First-principles data

Calculations on LiRuO3 (R-3m) with PBEsol yield a cell volume (hexagonal axes, 30 atoms) of 358.7 Å³. With LDA, we obtain for antifluorite dicalcium silicide a cell volume of 343.7 Å³ and a number of atoms in the cell of 12. With PET-OMAD-S (machine-learned potential), we obtain for Al2 In1 N4 Sc1 (Cm) a cell volume of 201.5 Å³ and a number of formula units Z of 2. Calculations on O5 W1 Zr1 (Amm2) with PBE yield a cell volume (Z = 2) of 202.5 Å³ and a volume per atom of 14.46 Å³.